Computed values

1. In2GeS (I-42d, #122): derived from AMSET without the carriers' screening of phonons (r2SCAN's bands fitted to HSE06's, with spin-orbit coupling), and from the phonons' Boltzmann equation (r2SCAN+rVV10) peak figure of merit with holes at 600 K for the lattice scaled from 300 K 0.494